Formula & Space group & Method & Result \\
\hline
Gd3As2Te & P-3m1, trigonal & r2SCAN & free path beyond which half of the heat is carried at 300 K by the Boltzmann equation in r2SCAN 58.5 nm; share of the heat-carrying phonons' scattering that is by four-phonon collisions at 300 K by the Boltzmann equation in r2SCAN 8.7 % \\
B4P2AsSb & Pmm2, orthorhombic & PET-MAD-S 1.6 (machine-learned potential) & energy of formation -0.11 eV/atom \\